Task: estimate the r2SCAN+rVV10 result for BeHf4Zr2Cl12 [P-1].
Answer: net magnetic moment 0.00 μB per formula unit

Q: What does r2SCAN+rVV10 give for Na2ZrSe3 [C2/m]?
A: The total magnetic moment is 0.00 μB/formula unit.

Q: What does r2SCAN+rVV10 give for ZnIn2S4 [P3m1]?
A: The total magnetic moment is 0.00 μB per formula unit.

Q: What does r2SCAN meta-GGA give for the K-Ni-In compound KNi3In5 [P6/mmm, hexagonal]?
A: The magnetic moment is 0.00 μB per formula unit.